Hf$_{3}$Ge (space group Pm$\bar{3}$m) / DFT-r2SCAN / unit cell volume 78.76 Å³ / number of atoms in the cell 4
AuMnS2 (space group R-3m) / DFT (LDA) / unit cell volume (hexagonal axes) 192.4 Å³ / number of formula units Z 3 / volume per atom 16.03 Å³
TcLa$_{11}$Te$_{12}$S$_{6}$ (space group Cm) / r2SCANh / unit cell volume (60 atoms) 1968 Å³
cubic ZrSrO$_{3}$ (space group Pm$\bar{3}$m) / DFT-PBE / unit cell volume 72.77 Å³ / number of atoms in the cell 5
W$_{3}$Na$_{2}$S$_{4}$ (space group R$\bar{3}$) / DFT-r2SCAN / unit cell volume (hexagonal axes, 54 atoms) 1002 Å³
RhZnSr$_{3}$O$_{6}$ (space group R$\bar{3}$c) / DFT-r2SCAN / unit cell volume (hexagonal axes, 66 atoms) 886.4 Å³
Cd$_{3}$SeTe$_{2}$ (space group Imm2) / bond-order (force field) / unit cell volume (Z = 2) 380.6 Å³
9R-ZnS (space group R3m) / Stillinger-Weber (force field) / unit cell volume (hexagonal axes) 355.5 Å³ / number of formula units Z 9
SnSi$_{3}$ (space group R$\bar{3}$m) / DFT-r2SCAN / unit cell volume (hexagonal axes, 24 atoms) 562.1 Å³
dhcp Al (space group P63/mmc) / DFT (LDA) / unit cell volume (4 atoms) 63.48 Å³
ZnCdIn4O8 (space group F-43m) / BLYP / unit cell volume 817.7 Å³ / number of formula units Z 4
Hg2(CN)Cl (space group P4/nmm) / r2SCAN+rVV10 / unit cell volume 273.4 Å³ / number of atoms in the cell 10
Zn$_{2}$Au$_{3}$AgMg$_{2}$Ca$_{2}$ (space group C2) / MACE-MPA-0 (machine-learned potential) / unit cell volume 431.9 Å³ / number of atoms in the cell 20 / volume per atom 21.59 Å³
Cu$_{4}$Sr$_{3}$BaSb$_{4}$ (space group C2/m) / PET-OMat-S (machine-learned potential) / unit cell volume (24 atoms) 653.9 Å³
Pb2CoTeO6 (space group P-1) / r2SCAN+U / unit cell volume (Z = 1) 129.3 Å³
Tl2BiAsTe4 (space group P2/m) / PET-OMat-S (machine-learned potential) / unit cell volume 272.2 Å³ / number of formula units Z 1
CuK$_{2}$BN$_{2}$ (space group I4/mmm) / DFT-r2SCAN / unit cell volume (12 atoms) 211.9 Å³
Al$_{4}$CdO$_{7}$ (space group C2/c) / r2SCAN+D4 / unit cell volume 579.5 Å³ / number of atoms in the cell 48
TaAuS$_{3}$ (space group Cmcm) / SevenNet-l3i5 (machine-learned potential) / unit cell volume (Z = 4) 385.5 Å³
Cd6HgSe3Te4 (space group R3m) / DFT-HSE06 / unit cell volume (hexagonal axes) 1368 Å³ / number of atoms in the cell 42
Sc$_{2}$Se$_{3}$ (space group R$\bar{3}$m) / r2SCAN+D4 / unit cell volume (hexagonal axes, 15 atoms) 364.8 Å³ / volume per atom 24.32 Å³
Ga$_{2}$InPdSc$_{4}$ (space group R$\bar{3}$m) / DFT-r2SCAN / unit cell volume (hexagonal axes, Z = 3) 467.3 Å³
CuP$_{2}$BiSe$_{6}$ (space group R$\bar{3}$) / HSE06+D3 / unit cell volume (hexagonal axes, Z = 6) 1542 Å³
willemite-II Si3N4 (space group I-43d) / vdW-DF-C09 / unit cell volume 273.4 Å³ / number of formula units Z 4